{"formula": "trigonal Nb-W-Mn compound Nb3WMn8", "sg": "P3m1, #156", "xc": "r2SCAN", "magnetization M [μB/atom]": 0.0}